Calculated properties

PET-OMat-S (machine-learned potential) predicts that La2Mn2N3Cl3 (space group P-6m2) has a unit cell volume of 197.6 Å³ and a number of atoms in the cell of 10.